According to DFT (r2SCAN), Ni2ZrGe [P2_1/c] has a minimum coincidence cell area on a diamond(001) substrate for lattice mismatch up to 2% of 177 Å² and a film strain on (001) diamond in the best-matching simple epitaxial relationship of 21.1 %.